Simulation summary

Within r²SCAN+rVV10, Bi₂YbCaRb₂ (P-4m2) is found to have a convex hull distance ΔE_hull of 1 meV per atom, a cohesive energy (E_coh) of 2.71 eV per atom, a density of 5.32 g/cc and a formation enthalpy with spin-orbit coupling of -0.812 eV per atom.

Within r²SCAN+rVV10, TcK₂Br₂Cl₄ (C2/m) is found to have a convex hull distance ΔE_hull of 4 meV per atom, a cohesive energy (E_coh) of 3.42 eV per atom and a density of 3.24 g/cc.

SnTiTe₆ (C2/m) was studied in r²SCAN+rVV10, where its convex hull distance ΔE_hull equals 9 meV per atom, its cohesive energy (E_coh) equals 3.30 eV per atom, its density equals 6.22 g/cc and its formation enthalpy with spin-orbit coupling equals -0.369 eV per atom.

Within r²SCAN+rVV10, C₅H₆N₄O (P2₁) is found to have a convex hull distance ΔE_hull of 293 meV per atom, a cohesive energy (E_coh) of 4.73 eV per atom and a density of 1.66 g/cc.

Sr4ZrN4 (P-1) was studied in r²SCAN, where its convex hull distance ΔE_hull equals 0.0 meV per atom, its cohesive energy (E_coh) equals 4.69 eV per atom and its density equals 4.65 g/cc.

RuLa₂KO₆ (P2₁/c) was studied in r²SCAN, where its convex hull distance ΔE_hull equals 30 meV per atom, its cohesive energy (E_coh) equals 5.76 eV per atom and its density equals 5.75 g/cc.

FeNaN (P2₁/c) was studied in r²SCAN, where its convex hull distance ΔE_hull equals 0.0 meV per atom, its cohesive energy (E_coh) equals 3.73 eV per atom and its density equals 3.65 g/cc.

Within r²SCAN, KAlSn2F8 (P-1) is found to have a convex hull distance ΔE_hull of 18 meV per atom, a cohesive energy (E_coh) of 4.51 eV per atom, a density of 3.84 g/cc and a formation enthalpy with spin-orbit coupling of -3.006 eV per atom.

Within r²SCAN+rVV10, PdF2 (P21/c) is found to have a convex hull distance ΔE_hull of 74 meV per atom, a cohesive energy (E_coh) of 3.43 eV per atom and a density of 5.96 g/cc. Experiment gives PdF2 (phase not stated) a cohesive energy of 3.46 eV per atom (heats of formation). Experiment gives PdF2 (tetragonal, P42/mnm) a density of 5.76 g/cm³ (298 K).

KV4O8 (C2/m) was studied in r²SCAN+U, where its convex hull distance ΔE_hull equals 2 meV per atom and its density equals 4.22 g/cc.

Within r²SCAN+U, Ni₂MgF₆ (P-31m) is found to have a convex hull distance ΔE_hull of 28 meV per atom and a density of 4.35 g/cc.

Within r²SCAN+rVV10, KNaGa2Br8 (R-3) is found to have a convex hull distance ΔE_hull of 7 meV per atom, a cohesive energy (E_coh) of 2.96 eV per atom and a density of 3.74 g/cc.

MnZnF₅ (C2/c) was studied in r²SCAN+U, where its convex hull distance ΔE_hull equals 34 meV per atom and its density equals 4.04 g/cc.

ScCoSm₂O₆ (P2₁/c) was studied in r²SCAN (remark: 4f levels left out), where its convex hull distance ΔE_hull equals 9 meV per atom and its density equals 7.21 g/cc.

Within r²SCAN, HgNa₂F₄ (I4₁/amd) is found to have a convex hull distance ΔE_hull of 7 meV per atom, a cohesive energy (E_coh) of 3.25 eV per atom, a density of 5.71 g/cc and a formation enthalpy with spin-orbit coupling of -2.363 eV per atom.

C₁₈H₁₂N₂O (Pc) was studied in r²SCAN+rVV10, where its convex hull distance ΔE_hull equals 199 meV per atom, its cohesive energy (E_coh) equals 5.46 eV per atom and its density equals 1.46 g/cc.

MgAlCrS4 (Imma) was studied in r²SCAN, where its convex hull distance ΔE_hull equals 35 meV per atom, its cohesive energy (E_coh) equals 4.23 eV per atom and its density equals 2.96 g/cc.

HgCa₂LiF₈ (P-1) was studied in r²SCAN, where its convex hull distance ΔE_hull equals 71 meV per atom, its cohesive energy (E_coh) equals 4.11 eV per atom, its density equals 4.57 g/cc and its formation enthalpy with spin-orbit coupling equals -3.012 eV per atom.

Sr₆Si₂NH (P2₁/c) was studied in r²SCAN+rVV10, where its convex hull distance ΔE_hull equals 0.0 meV per atom, its cohesive energy (E_coh) equals 3.48 eV per atom and its density equals 3.66 g/cc.

Within r²SCAN, Sc2NiPtBi2 (Pm) is found to have a convex hull distance ΔE_hull of 12 meV per atom, a cohesive energy (E_coh) of 4.69 eV per atom, a density of 9.84 g/cc and a formation enthalpy with spin-orbit coupling of -0.815 eV per atom.

Within r²SCAN, GaPb₄Sb₃O₁₃ (R3m) is found to have a convex hull distance ΔE_hull of 0.0 meV per atom, a cohesive energy (E_coh) of 4.37 eV per atom, a density of 8.50 g/cc and a formation enthalpy with spin-orbit coupling of -1.513 eV per atom. Experiment gives Pb2Ga0.5Sb1.5O6.5 (alloy, cubic, Fd-3m) a density of 8.57 g/cm³ (powder, calculated from X-ray cell).

Within r²SCAN+U, PuAl₂Ba₃O₈ (P-3m1) is found to have a convex hull distance ΔE_hull of 58 meV per atom and a density of 6.19 g/cc.

GaCs₃S₃ (C2/m) was studied in r²SCAN+rVV10, where its convex hull distance ΔE_hull equals 0.0 meV per atom, its cohesive energy (E_coh) equals 3.44 eV per atom and its density equals 3.92 g/cc.

Within r²SCAN+rVV10, TlRbTe₅ (Cm) is found to have a convex hull distance ΔE_hull of 9 meV per atom, a cohesive energy (E_coh) of 2.64 eV per atom, a density of 5.98 g/cc and a formation enthalpy with spin-orbit coupling of -0.370 eV per atom.

NpU₃Rb₄O₁₂ (I4/mmm) was studied in r²SCAN+U, where its convex hull distance ΔE_hull equals 12 meV per atom and its density equals 7.57 g/cc.

Within r²SCAN+rVV10, Ho₂CeK₃S₆ (C2/m) (remark: 4f levels left out) is found to have a convex hull distance ΔE_hull of 6 meV per atom, a density of 4.14 g/cc and a M_tot (excl. Ho 4f) of 1 μB per formula unit.

Fr3ZnH5 (I4/mcm) was studied in r²SCAN, where its convex hull distance ΔE_hull equals 0.0 meV per atom, its density equals 5.57 g/cc and its formation enthalpy with spin-orbit coupling equals -0.276 eV per atom.

Within r²SCAN+rVV10, Rb2MgPa2Te6 (C2/m) is found to have a convex hull distance ΔE_hull of 30 meV per atom, a cohesive energy (E_coh) of 4.07 eV per atom, a density of 5.41 g/cc and a formation enthalpy with spin-orbit coupling of -1.134 eV per atom.

Within r²SCAN+rVV10, C₇H₈ClNO₆ (P-1) is found to have a convex hull distance ΔE_hull of 500 meV per atom, a cohesive energy (E_coh) of 4.49 eV per atom and a density of 1.83 g/cc.

Sr2MnTiO6 (P4/mmm) was studied in r²SCAN+U, where its convex hull distance ΔE_hull equals 10 meV per atom and its density equals 5.43 g/cc.

SmBaCl₅ (C2/c) was studied in r²SCAN+rVV10 (remark: 4f levels left out), where its convex hull distance ΔE_hull equals 0.0 meV per atom and its density equals 4.26 g/cc.

Within r²SCAN+rVV10, TlSbO3 (P-31c) is found to have a convex hull distance ΔE_hull of 0.0 meV per atom, a cohesive energy (E_coh) of 4.17 eV per atom, a density of 7.21 g/cc and a formation enthalpy with spin-orbit coupling of -1.389 eV per atom.